Simulation summary

RuBi2 (space group C2/m) by DFT-r2SCAN -> elastic Debye temperature θ_D 129.0 K
Bi(IO₃)₃ (space group P2₁/c) by DFT-r2SCAN -> I–O nearest-neighbor distance 1.81 Å, Bi–O nearest-neighbor distance 2.39 Å